Calculated properties

Q: What does HSE06 give for InSb3S6(100) surface (P21/m) (Sb termination above S, from the bulk band edges)?
A: The surface ionisation energy is 5.36 eV.

Task: estimate the HSE06 result for Cs3Nb2Br9(10-10) surface (P63/mmc) (Br termination above a half-occupied layer of Cs and 4 Br, from the bulk band edges).
Answer: surface ionisation energy 4.67 eV